Computed values

We ran r²SCAN+rVV10 on a random substitutional alloy of Ge0.867Zn0.133Te [R3m] and found that its mean nearest-neighbour Ge–Te distance is 2.81 Å and its mean nearest-neighbour Zn–Te distance is 2.61 Å.
We ran r²SCAN+rVV10 on a random alloy of Sb1.25Rh0.75Te3 [R-3m] and found that its mean nearest-neighbour Sb–Te distance is 3.06 Å and its mean nearest-neighbour Rh–Te distance is 2.72 Å.